First-principles data

Li2SnS2O [P1]; MACE-MPA-0+D3(BJ) (machine-learned potential); cell volume (12 atoms) 214.1 Å³